Simulation summary

[DFT-r2SCAN] amorphous Si2N2O, substitutional Au impurity at the Si site (Au_{Si}), Δμ_Au = 0 (fcc Au), Δμ_Si = 0 (elemental Si), E_F − E_VBM = 0, site average (remark: the same calculation in HSE06 failed its lab check in oxides; a learned potential made the glass): formation energy for q = 0 = 7.97 eV, formation energy for q = -1 = 8.72 eV, formation energy for q = -2 = 10.55 eV